triclinic Zr₂CrWTa₄C₈ (P1̄, no. 2), biaxially strained by +3% in the (001) plane
functional: DFT-r2SCAN
density of states within about 0.4 eV of the Fermi level: 0.320 states/eV per atom
spin polarisation near the Fermi level: 1.35 %
largest spin moment on one atom: 2.493 μB
energy relative to the unstrained cell: 37.40 meV/atom
mean in-plane stress, positive in tension: 16.87 GPa